DFT results

Compound	Space group	Functional	Remark	Result
C$_{36}$N$_2$S$_5$	C2, #5	r²SCAN+rVV10	-	conventional cell volume 928.8 Å³; number of atoms in the cell 86; volume per atom 10.80 Å³
AlFeMnMo	F$\bar{4}$3m, #216	vdW-DF-C09	-	conventional cell volume 196.8 Å³; number of formula units Z 4
MgAg2TiSe4	I-4	PBEsol	-	conventional cell volume (Z = 2) 404.2 Å³
CuSe$_2$	P6$_3$/mmc, #194	BLYP	-	conventional cell volume (Z = 2) 138.4 Å³
ZrLa$_2$S$_5$	Pbam, #55	r²SCAN+rVV10	-	conventional cell volume (16 atoms) 361.9 Å³
Au$_2$AgRb$_3$C$_6$N$_6$	P$\bar{1}$, #2	PBE	-	conventional cell volume (Z = 1) 492.4 Å³
Mo$_3$W$_{10}$TaAs	P4/nmm, #129	r²SCAN	-	conventional cell volume (30 atoms) 479.7 Å³
Zn3Cd5S4Se2Te2	Cm	PBEsol	-	conventional cell volume (32 atoms) 817.5 Å³
LiEuP	P63/mmc	r²SCAN+rVV10	-	conventional cell volume 121.7 Å³; number of formula units Z 2
TiRb$_2$F$_5$	Immm, #71	PBEsol	-	conventional cell volume 295.1 Å³; number of atoms in the cell 16
CuBaBr$_5$	C2/c, #15	r²SCAN+rVV10	-	conventional cell volume 800.0 Å³; number of formula units Z 4
anatase-type SnO$_2$	-	PBEsol	-	conventional cell volume (12 atoms) 165.4 Å³
In2AlP2Sb	P3m1	PBEsol	-	conventional cell volume 159.2 Å³; number of atoms in the cell 6; volume per atom 26.54 Å³
Sr2Au6GeSi	Pmmn	r²SCAN	-	conventional cell volume 449.4 Å³; number of formula units Z 2; volume per atom 22.47 Å³
Zn$_2$Na$_3$SbO$_6$	C2/m, #12	r²SCAN	-	conventional cell volume 265.9 Å³; number of formula units Z 2; volume per atom 11.08 Å³
Pd$_3$CoZr$_2$Ge$_3$	Amm2, #38	PBEsol	-	conventional cell volume (18 atoms) 283.2 Å³
Sr$_2$GeO$_4$	I4/mmm, #139	SevenNet-0 (machine-learned potential)	-	conventional cell volume 189.0 Å³; number of formula units Z 2
Ga$_6$IrCo$_5$	Cmmm, #65	r²SCAN	-	conventional cell volume 290.4 Å³; number of atoms in the cell 24
Ni$_2$PdRuGe$_4$	Pm, #6	SCAN	-	conventional cell volume 113.4 Å³; number of atoms in the cell 8
As2Se2IBr	Pm	MACE-MPA-0+D3(BJ) (machine-learned potential)	-	conventional cell volume 171.0 Å³; number of formula units Z 1; volume per atom 28.50 Å³
K2LiOCl	P4/mmm	PET-MAD-S 1.6 (machine-learned potential)	-	conventional cell volume (Z = 1) 105.6 Å³
rhombohedral ordered InTe0.125S0.125Se0.75	R3m, No. 160	PET-OMat-S+D3(BJ) (machine-learned potential)	-	conventional cell volume (hexagonal axes) 1427 Å³; number of atoms in the cell 48
In$_3$Fe	P4$_2$/mnm, #136	r²SCAN+rVV10	doubtful: a missing or small moment may come from starting with too little spin, or none	conventional cell volume 328.2 Å³; number of formula units Z 4; volume per atom 20.51 Å³
cubic perovskite MoCaO$_3$	Pm$\bar{3}$m, #221	PBEsol+U	-	conventional cell volume (Z = 1) 60.31 Å³
Ga$_3$PtMg$_3$Ge$_2$	P$\bar{6}$2m, #189	HSE06	-	conventional cell volume 159.6 Å³; number of formula units Z 1; volume per atom 17.73 Å³
NiCo$_3$GeSi$_3$	Pm, #6	r²SCAN	-	conventional cell volume (Z = 1) 95.33 Å³; volume per atom 11.92 Å³
monoclinic Ca4PSbBr2	#10	r²SCAN	-	conventional cell volume 236.9 Å³; number of formula units Z 1
La$_8$As$_2$O$_8$Se	C2/m, #12	r²SCAN+rVV10	-	conventional cell volume (Z = 2) 831.8 Å³; volume per atom 21.89 Å³
NiZr$_2$Si	P2$_1$/m, #11	r²SCAN+rVV10	-	conventional cell volume (8 atoms) 138.8 Å³
NiLa	Cmcm, #63	r²SCAN	-	conventional cell volume (8 atoms) 182.2 Å³
Fe$_3$Zr$_8$Sb	P422, #89	PBE	-	conventional cell volume (12 atoms) 240.0 Å³; volume per atom 20.00 Å³
Bi$_5$Al$_2$Ga$_3$	I$\bar{4}$m2, #119	r²SCAN	-	conventional cell volume (20 atoms) 643.5 Å³; volume per atom 32.17 Å³